CaCeF6 (P4_2/m) by DFT (r2SCAN) → magnetic moment 0.00 μB/formula unit
CaCeMoO6 (P-1) by r2SCAN+U → magnetic moment 0.00 μB/formula unit
TaMoMn (Imma) by MVS (remark: another spin order may be lower) → magnetic moment 2.15 μB/formula unit
pyrochlore Pb2Ta2O7 by r2SCANh → magnetic moment 0.00 μB/formula unit
Cr3SCl7 (P3m1) by r2SCAN+rVV10 (remark: the magnetic order is undecided) → magnetic moment 9.00 μB/formula unit
LiTlMnBr4 (I-4) by r2SCAN+U+rVV10 → magnetic moment 0.00 μB/formula unit
HgSe (I4/m) by r2SCAN+rVV10 → magnetic moment 0.00 μB/formula unit
CsIrF6 (R-3m) by vdW-DF-C09 (remark: another spin order may be lower) → magnetic moment 2.00 μB/formula unit
Ba3YN3 (P21/c) by DFT (r2SCAN) → magnetic moment 0.00 μB/formula unit
LaBeN (Cmcm) by optB86b-vdW → magnetic moment 0.00 μB/formula unit
1T-FeTe2 by r2SCAN+rVV10 → magnetic moment 0.00 μB/formula unit
Cu5CdSi8O20(OH)4 (P1) by r2SCAN+U+rVV10 (remark: the magnetic order is undecided) → magnetic moment 1.00 μB/formula unit